Calculated properties

Li2AgSbSe4 (I-4) by r2SCAN+rVV10 → volume of the conventional unit cell 410.6 Å³, number of atoms in the cell 16, volume per atom 25.66 Å³
Ta₂NbVW₂Mo₂ (Cmcm) by PBEsol → volume of the conventional unit cell (Z = 4) 508.5 Å³
Sr₃La₂Sb₄ (P4₁2₁2) by r2SCAN → unit-cell volume 1265 Å³, number of formula units Z 4, volume per atom 35.15 Å³
SrCuGa₂Al (I4̄m2) by MACE-MPA-0 (machine-learned potential) → unit cell volume (10 atoms) 202.7 Å³
Ba₂OBrI (C2/m) by r2SCAN → cell volume (Z = 4) 781.1 Å³, volume per atom 39.05 Å³
BaSrFeH₆ (F4̄3m) by PET-OMat-S+D3(BJ) (machine-learned potential) → unit cell volume (36 atoms) 439.4 Å³
hcp Tc (P63/mmc) by PBEsol → cell volume 27.94 Å³, number of atoms in the cell 2
K₅AgTe₃ (P6̄2m) by PBEsol → conventional cell volume 382.3 Å³, number of atoms in the cell 9
Re₂Mo₂S₃Te₅ (Pm) by PBE+D3(BJ) → conventional cell volume 263.1 Å³, number of formula units Z 1, volume per atom 21.92 Å³
AgRu(PO₄)₂ (C2/m) by r2SCAN → cell volume (24 atoms) 301.0 Å³, volume per atom 12.54 Å³
AcF₃ (P6₃/m) by r2SCAN+rVV10 → unit-cell volume 145.4 Å³, number of atoms in the cell 8
Cu2Au2Te5Se (Pmmn) by r2SCAN → unit cell volume (20 atoms) 523.4 Å³